Calculated properties

According to r2SCAN meta-GGA, ZnAu₄Cu₃ [I4/mmm, No. 139] has a G-modulus of 26.5 GPa, a modulus of elasticity of 75.0 GPa, a Poisson ratio of 0.42, a D_calc of 14.7 g/cm3, a bulk modulus −V(∂P/∂V) of 151 GPa and a universal elastic anisotropy index of 7.0.

At the r2SCAN meta-GGA level, Mg₃LaP₃ [R3̄, No. 148] shows a G-modulus of 40.4 GPa, a modulus of elasticity of 99.8 GPa, a Poisson ratio of 0.23, a D_calc of 3.02 g/cm3, a bulk modulus −V(∂P/∂V) of 62.3 GPa and a universal elastic anisotropy index of 0.18.

At the r²SCAN+rVV10 level, CrFeCs₂S₄ [Fddd, No. 70] shows a G-modulus of 8.2 GPa, a modulus of elasticity of 21.7 GPa, a Poisson ratio of 0.33, a D_calc of 3.60 g/cm3, a bulk modulus −V(∂P/∂V) of 19.7 GPa and a universal elastic anisotropy index of 4.8.

According to r2SCAN meta-GGA, Al₈Cu₄Y [I4/mmm, No. 139] has a G-modulus of 74 GPa and a modulus of elasticity of 182 GPa.

At the DFT (PBEsol) level, NbTi₂CN₂ [P6₃mc, No. 186] shows a G-modulus of 188 GPa and a modulus of elasticity of 468 GPa.

According to r2SCAN meta-GGA, Al₂Zn₃SeS₅ [R3, No. 146] has a G-modulus of 29.2 GPa, a modulus of elasticity of 74.1 GPa, a Poisson ratio of 0.27, a D_calc of 3.48 g/cm3, a bulk modulus −V(∂P/∂V) of 53.0 GPa and a universal elastic anisotropy index of 0.17.

According to r2SCAN meta-GGA, Ca2Ir4Ge3Sb [P-4m2] has a G-modulus of 42.3 GPa, a modulus of elasticity of 115 GPa, a Poisson ratio of 0.37, a D_calc of 10.5 g/cm3, a bulk modulus −V(∂P/∂V) of 143 GPa and a universal elastic anisotropy index of 0.24.

At the r2SCAN meta-GGA level, Sc₂₉S₃₅ [R3̄, No. 148] shows a G-modulus of 39 GPa and a modulus of elasticity of 96 GPa.